First-principles data

[r2SCAN+D3(BJ)-ATM] Ba4N2HCl (R-3m, No. 166): volume of the conventional unit cell (hexagonal axes) = 612.7 Å³, number of atoms in the cell = 24